melt-quenched amorphous Te36Si30Ge18Se16 was studied in r2SCAN+rVV10 (remark: a learned potential made the glass; this method failed its lab check; its conductivities tend to be low), where its κ_AF at 300 K equals 0.144 W/m-K and its thermal diffusivity coefficient at 300 K equals 0.117 mm²/s. Within r2SCAN shifted to the HSE06 gap, KCOF3 (P21/c) is found to have a n_∞ of 1.42, an ion-clamped dielectric constant of 2.00, a real refractive index (589 nm) of 1.42, a birefringence Δn at long wavelengths of 0.030, a refractive-index anisotropy at 589 nm of 0.032 and a V-number of 110. PdPtAgSn (F-43m) was studied in r²SCAN, where its calculated band gap E_g equals 0.00 eV. Within r²SCAN, Ca2Pd2Au5In (P4/mbm) is found to have an unscreened intraband plasma energy of 4.76 eV, a minimum Drude plasma frequency over polarization directions of 4.52 eV, a lowest volume plasmon energy E_p of 10.28 eV, a plasmonic quality factor −ε_1/ε_2 at 633 nm of 0.98, a solar absorptivity of the opaque material of 31 % and a visible light transmittance of a 10 nm film of 38 %. Mn4Al3 (C2/m) was studied in r²SCAN, where its C46 equals 3.8 GPa. Within r²SCAN, CdMgZnSSe2 (Cc) (ε = +1.5% along [010], all other strain components zero) is found to have a lowest ω_opt(Γ) (< 0 if imaginary) of 49.18 1/cm, a relative permittivity ε_r (electronic contribution, averaged over directions) of 5.309 and a static refractive index n(0) averaged over directions of 2.304. Mg2RhIr (Cm) was studied in r²SCAN, where its plasma frequency equals 4.25 eV, its rms electron group velocity at E_F equals 6.17 ×10⁵ m/s, its λ × ρ_0 equals 17.9 ×10⁻¹⁶ Ω m², its smallest intraband plasma frequency equals 3.20 eV, its Drude plasma energy (maximum over directions) equals 5.13 eV and its resistivity × MFP along the best axis equals 12.7 ×10⁻¹⁶ Ω m². Within r²SCAN, SrRuO3 (Pnma) is found to have an averaged Sr self-IFC of 107 N/m, an averaged Ru self-IFC of 407 N/m and an averaged O self-IFC of 160 N/m.